First-principles data

crystal & space group & functional & result \\
\hline
InAlGe$_2$O$_7$ & C2/m & GGA-PBEsol & cell volume 509.1 Å³; number of atoms in the cell 44 \\
MgZnSSe & P3m1 & GGA-PBEsol & cell volume (4 atoms) 89.62 Å³ \\
beta-cobalt aluminide & - & SevenNet-l3i5 (machine-learned potential) & cell volume (Z = 1) 23.26 Å³ \\
vanadium(V) oxide & P4/n & r²SCAN & cell volume 179.1 Å³; number of atoms in the cell 14 \\